Computed values

* Cu4 In2 La3 (C2/m, monoclinic): r2SCAN meta-GGA hull distance 50 meV per atom, atomization energy per atom 3.90 eV per atom, density of states at the Fermi energy 0.65 per eV per atom, bare electronic specific heat coefficient γ 13.77 mJ/(mol K²), density 7.24 g/cc
* Co1 Pt1 (P4/nmm, tetragonal): PBEsol+DMFT Sommerfeld coefficient γ 42.52 mJ/(mol K²)